First-principles data

With r2SCAN's bands fitted to HSE06's (with spin-orbit coupling), we obtain for diamond cubic Si in Fd-3m (temperature: 600, bands: hse06, carriers: holes, doping: 19) a band gap of the bands used, in HSE06 with spin-orbit coupling of 1.12 eV.